Nb2CoNiSi4 (Pm); r2SCAN meta-GGA; mean distance from the Nb site to its 16 nearest neighbours 2.929 Å
bixbyite In2O3 (Ia-3), Sn_In-W_In pair; HSE06 hybrid DFT; binding energy (positive if they attract) (Sn_In(+1) + W_In(+3) → Sn_In–W_In(+4)) -0.99 eV; binding energy (positive if they attract) (Sn_In(+1) + W_In(+3) + e⁻ → Sn_In–W_In(+3)) -0.51 eV
C3H7O8Yb (P-1); r2SCAN+rVV10; energy above hull 82 meV/atom; cohesive energy 4.74 eV/atom; density 3.15 g/cm³; formation energy with spin-orbit coupling -1.352 eV/atom
SrZnOS (Cmc21), temperature: 300 K; r2SCAN meta-GGA; median free path (heat carriers) 29 nm; median speed (heat carriers) 2.3 km/s; median lifetime (heat carriers) 11 ps